compound  space group  system  theory  remark  result  lab value
Sr2CaO3  P-3m1  Fe on Ca's site  r²SCAN with HSE06 band edges  -  transition level ε(2+/3+) measured down from the CBM 4.60 eV; transition level ε(+/2+) measured down from the CBM 3.98 eV; transition level ε(0/+) measured from the VBM 2.61 eV; transition level ε(0/+) measured down from the CBM 2.26 eV  -
ε1-copper germanide  -  (100) surface plane, 4.2 Å film  GGA-PBEsol  -  work function Φ 4.80 eV  Cu3Ge (ε1, orthorhombic, Pmmn): work function 4.47 eV (film, epitaxial on c-plane sapphire, average, calibrated against HOPG, KPFM)
ReK$_3$H$_6$  Fm-3m, No. 225  -  r²SCAN  -  mean K Bader volume 21.6 Å3; mean Re Bader volume 20.4 Å3; mean H Bader volume 11.8 Å3  -
Ca3Ru4Si4  I-43m  -  r²SCAN  -  main component V$_{zz}$ of the EFG tensor at Ca -6.26 ×10²¹ V/m²; calcium electric field gradient (EFG) asymmetry parameter 0.00; size of the Ca NMR quadrupolar coupling C$_Q$ 6.18 MHz; position of the highest-frequency peak in the calcium NQR spectrum 1.32 MHz; main component V$_{zz}$ of the EFG tensor at Ru -5.34 ×10²¹ V/m²; ruthenium electric field gradient (EFG) asymmetry parameter 0.00  -
C10H11NO4S  P-1  -  r²SCAN+rVV10  -  modulus of elasticity in shear 4.4 GPa; elastic modulus 11.5 GPa; transverse contraction ratio 0.30; calculated density 1.51 g/cm3; bulk modulus of elasticity 9.0 GPa; elastic anisotropy index Aᵁ 4.1  -
Ra$_2$CuMnP$_4$O$_{14}$  P1, No. 1  -  r²SCAN+U  -  average spin moment per Cu atom including induced moments 1 Bohr magnetons; average spin moment per Mn atom including induced moments 5 Bohr magnetons  -
tantalum zinc aluminum oxide glass (Zn/(Ta+Zn+Al) = 0.12, Al/(Ta+Zn+Al) = 0.1)  -  -  r²SCAN+rVV10  a learned potential made the glass  mass density (ρ) 7.127 g/cm3; Young's modulus E 96.921 GPa; mean coordination of the cations 5.366; average bond distance 1.945 Å; formation energy per atom (E$_{form}$) -2.929 eV atom⁻¹  -
Im-3 IrAs$_3$(110)/F-43m ZnTe(110) stack  -  -  r²SCAN+rVV10  -  work of separation W$_{sep}$ 1.02 J m⁻²; minimum distance across the interface d$_{min}$ 2.55 Å; interfacial dipole -0.09 eV  -
La2Pt3Ga4Al  P-4m2  -  r²SCAN  -  plasma frequency ω$_p$ 4.35 eV; rms band velocity at the Fermi level 5.13 ×10⁵ m/s; figure of merit ρ$_{0λ}$ 14.5 ×10⁻¹⁶ Ω m²; ω$_p$,min 2.68 eV; highest plasma frequency ω$_p$ in any direction 4.98 eV; product of resistivity and electron mean free path along the most favourable axis 11.2 ×10⁻¹⁶ Ω m²  -
Hf-Mg-O-N glass (cation ratio Hf:Mg = 90:10, N/(N+O) = 0.15)  -  -  r²SCAN+rVV10  a learned potential made the glass  mass density (ρ) 9.203 g/cm3; Young's modulus E 147.967 GPa; mean coordination of the cations 6.049; average bond distance 2.107 Å; formation energy per atom (E$_{form}$) -3.341 eV atom⁻¹  -
wurtz-stannite SnCdLi$_2$S$_4$  -  fluorine substitutional on sulfur, site 2a at 0 0.34 0.11  HSE  -  transition level ε(−/+) measured from the VBM 2.06 eV; transition level ε(−/+) measured down from the CBM 1.01 eV  -
Bi$_4$Pd$_2$Ni  C2/m, No. 12  -  r²SCAN  -  V/N 23.4 Å^3/atom  -